Compound, Symmetry, Functional, ΔE_hull [meV atom⁻¹], Cohesive energy [eV per atom], DOS at the Fermi level [per eV per atom], γ_band [mJ/(mol K²)], Crystal density [g/cm³]
MnRu2, Cm, r²SCAN, 58, 5.30, 0.73, 5.16, 10.56